CoHf₂In (P4/mmm, no. 123), antiferromagnetic order between adjacent (110) planes by HSE06 hybrid DFT (remark: doubtful: it includes the strain energy of another functional's geometry) → ΔE vs. the FM-initialized calculation 115.6 meV per Co atom